Simulation summary

## C$_{4}$H$_{4}$Br$_{2}$O$_{4}$ [P2$_{1}$/c]
r²SCAN+rVV10 results
cell volume: 700.0 Å³
number of formula units Z: 4